Computed values

With r²SCAN+U, we obtain for MgV$_5$O$_{10}$ (P1, triclinic) a 11 component of the elastic stiffness tensor in Voigt notation of 220 GPa, a 12 component of the elastic stiffness tensor in Voigt notation of 87.8 GPa, a 13 component of the elastic stiffness tensor in Voigt notation of 90.2 GPa, a 22 component of the elastic stiffness tensor in Voigt notation of 263 GPa, a 23 component of the elastic stiffness tensor in Voigt notation of 144 GPa and a 33 component of the elastic stiffness tensor in Voigt notation of 293 GPa.

Calculations on Fm-3m YP(100) on Fm-3m MgO(100), fit 2 with r²SCAN+rVV10 with HSE06 band edges (remark: this method failed a lab check: a barrier's change between two metals on one substrate) yield an n-type Schottky barrier height of 3.11 eV and a p-type Schottky barrier height of 3.59 eV.

With r²SCAN+rVV10, we obtain for C$_{10}$H$_8$MnN$_{14}$ (P-1, triclinic) a Mn 3d electron count per atom (filled states) of 5.2, a DOS-weighted average of E − E$_{VBM}$ over occupied Mn 3d states of -2.09 eV, a C 2p electron count per atom (filled states) of 2.5, a DOS-weighted average of E − E$_{VBM}$ over occupied C 2p states of -6.27 eV, a N 2p electron count per atom (filled states) of 3.1 and a DOS-weighted average of E − E$_{VBM}$ over occupied N 2p states of -6.09 eV.

Calculations on C$_3$H$_{18}$ClLaNO$_{13}$P$_3$ (Cc, monoclinic) with r²SCAN+rVV10 yield a N$_V$ (300 K) of 4.9e+20 per cm³ and an energy separation between the two highest valence bands of 0.00 eV.

With r2SCAN, we obtain for CuInO$_3$ (R3m, rhombohedral) a volume-specific absorption cross-section σ$_{abs}$/V of a small sphere in H₂O (400–700 nm) of 22 μm²/μm³ and a volume-specific absorption cross-section σ$_{abs}$/V of a small sphere in H₂O (700–1350 nm) of 6.9 μm²/μm³.

With HSE06, we obtain for the $\mathrm{N_{O}}$–$\mathrm{La_{Zr}}$ center in ordered Hf$_{0.5}$Zr$_{0.5}$O$_2$ (Pc, monoclinic) (an ordered alloy) (remark: the host may rearrange around La_Zr–N_O(+6); La_Zr–N_O(+6) may not be converged) a net magnetic moment of the defect with charge +6 of 0 μB.

Calculations on L12 MnNi3 (Pm-3m) (-1% uniaxial strain along [110]) with HSE06 yield a lowest q = 0 optical phonon frequency ν$_{opt}$ (minus sign if imaginary) of 205.3 cm-1.

Calculations on CsCd$_2$BO$_3$BrCl (R3, rhombohedral) with MACE-MPA-0 (machine-learned potential) yield a lowest q = 0 optical phonon frequency ν$_{opt}$ (minus sign if imaginary) of 15.33 cm-1.

With HSE06, we obtain for Sc2CuO4 (I4/mmm) an E$_{form}$ of -2.60 eV per atom.

Calculations on Y2CoO5 (Pnma) with r²SCAN+U yield a saturation magnetization of 0.33 T and a spin polarisation at the Fermi level of 100 %.

With SevenNet-l3i5 (machine-learned potential), we obtain for Cd$_3$Zn$_4$S$_7$ (R3m, rhombohedral) a lowest q = 0 optical phonon frequency ν$_{opt}$ (minus sign if imaginary) of 24.83 cm-1.

With r2SCAN, we obtain for BaB2S4 (P21/c) a principal component of the electric field gradient at the barium site of -5.69 ×10²¹ V/m², an EFG asymmetry (Ba) of 0.78, a magnitude of the Ba quadrupole coupling constant of 32.5 MHz and a position of the highest-frequency peak in the barium NQR spectrum of 17.8 MHz.

Calculations on trirutile LiFe$_2$F$_6$ (P4$_2$nm, tetragonal) with r²SCAN+U and HSE06 yield a piezoelectric stress coefficient e$_{33}$ maximized over crystal orientation of 0.28 C/m², a max. longitudinal piezo coefficient d of 2.3 pC/N, a largest piezoelectric shear constant d of 3.1 pC/N, an abs(d$_h$) of 2.0 pC/N, a maximum longitudinal piezoelectric voltage coefficient of 34.9 mV m/N and a max. thickness-mode k² of 0.9 %.

Calculations on ScPdNi$_4$ (F-43m, cubic) with r2SCAN yield a lattice constant a of 6.713 Å, a mass per unit volume of 8.479 g cm⁻³, a mean distance to the closest neighbouring atom of 2.503 Å and a mean interatomic distance between nickel and its 6 nearest neighbouring atoms of 2.373 Å.

With r²SCAN+rVV10, we obtain for BaZn$_3$S$_4$ (P3$_1$21, trigonal) an atomic volume of 22.4 Å^3/atom.

With r2SCAN, we obtain for Mg$_2$RuGe (P6$_3$/mmc, hexagonal) a ħω_p (intraband, unscreened) of 5.05 eV, a smallest eigenvalue of the unscreened plasma frequency tensor of 3.27 eV, a plasmonic figure of merit −ε′/ε″ at 633 nm of 0.29, an absorptance averaged over the solar spectrum in the opaque limit of 45 % and an average interband ε₂ between 800 and 2500 nm of 18.

With r²SCAN+rVV10, we obtain for ordered PbSe$_{0.2}$S$_{0.8}$ (C2/m, monoclinic) an energy separation between the two highest valence bands of 0.63 eV.

With r²SCAN+rVV10 with HSE06 band edges, we obtain for Im-3m Nb(100) on F-43m BeSe(100) (remark: this method failed a lab check: a barrier's change between two metals on one substrate) an n-type Schottky barrier height of 1.07 eV and a p-type Schottky barrier height of 2.26 eV.

Calculations on a Sb (0001) contact to BiOI monolayer with r²SCAN+rVV10 with HSE06 band edges (remark: this method failed a lab check: a barrier's change between two contacts, against spectra) yield a p-type Schottky barrier height of 2.312 eV.

With r2SCAN, we obtain for the (11-1) Li$_2$AgF$_4$ surface (C2/c, monoclinic) a surface formation energy of 0.38 J m⁻².

With r2SCAN, we obtain for the (110) AlCrTaO$_6$ surface (P4$_2$nm, tetragonal) (3 O termination above Al$_2$Cr$_2$Ta$_2$O$_6$) a surface formation energy of 0.86 J m⁻².

Calculations on ZnGa$_5$Al$_2$ (P-1, triclinic) with r2SCAN yield a spectral width of the hyperbolic regime of 0.00 eV and an average interband ε₂ between 800 and 2500 nm of 99.

With r²SCAN+rVV10 shifted to the HSE06 gap, we obtain for C$_{11}$H$_{16}$N$_2$O$_3$ (P-1, triclinic) a static refractive index n(0) of 1.65, an ε$_{inf}$ of 2.72, a refractive index n (λ = 589 nm) of 1.67, a Δn(λ → ∞) of 0.154, a Δn(589 nm) of 0.167 and an Abbe number V$_d$ of 41.

With r²SCAN+rVV10, we obtain for amorphous Si64Al27Ti9 oxide (remark: a learned potential made the glass) a dens. of 2.41 g cm⁻³.

With HSE06, we obtain for the (001) Ti$_2$W$_2$C$_3$ surface (C2/m, monoclinic) (10.3 Å film) (remark: doubtful: it includes the strain energy of another functional's geometry) a surface formation energy of 2.88 J m⁻².

With r²SCAN+rVV10, we obtain for the Ca$_4$As$_2$O (001) (I4/mmm)/SiO$_2$ (110) (I-42d) interface a shortest nearest-neighbour distance across the interface of 2.05 Å.

Calculations on barium hydroxide iodide (Pnma, orthorhombic) with r²SCAN+rVV10 yield an atomic volume of 24.6 Å^3/atom.

With r2SCAN, we obtain for Ru$_5$Rh$_3$ (Im-3m, cubic) (on the lattice of Ru5Co3) a DOS near E$_F$ (about ±0.2 eV) of 1.337 states/eV per atom, a degree of spin polarisation around E$_F$ of -12.50 % and a maximum local spin moment of 1.269 μB.

With r2SCAN, we obtain for an YGe/Si (111) Schottky junction an interfacial energy of 0.66 J m⁻².

Calculations on C$_{11}$H$_{16}$O$_2$S$_5$ (P2$_1$, monoclinic) with HSE06 yield a calculated band gap of 3.21 eV.

Calculations on hole carriers in nevskite (bismuth monoselenide) with HSE06 + SOC yield a 600 K Seebeck coefficient when doped to 1e+18 carriers per cubic centimeter of -31 uV/K, a 600 K Seebeck coefficient when doped to 1e+19 carriers per cubic centimeter of -28 uV/K and a 600 K Seebeck coefficient when doped to 1e+21 carriers per cubic centimeter of 17 uV/K.

With HSE06, we obtain for the $\mathrm{Sc_{Ga}}$–$\mathrm{Mn_{Ga}}$ center in hexagonal gallium(III) nitride a net magnetic moment of the defect with charge +2 of 2 μB, a net magnetic moment of the defect with charge +1 of 3 μB, a net magnetic moment of the defect with charge 0 of 4 μB and a net magnetic moment of the defect with charge -1 of 5 μB.